Computed values

orthorhombic Pb3Se2Te (space group Immm) was studied in WC, where its cell volume V (Z = 2) equals 368.1 Å³ and its volume per atom equals 30.68 Å³.
Within MACE-MPA-0 (machine-learned potential), cubic IrScCaSrO6 (space group F-43m) is found to have a cell volume V (40 atoms) of 517.8 Å³.